Calculated properties

orthorhombic Ta3FeN6 (space group Pcca, no. 54)
functional: r²SCAN
largest atomic moment: 3.63 μB
magnetisation: 0.00 T
lead of parallel spins over the best other order: -174 meV per magnetic atom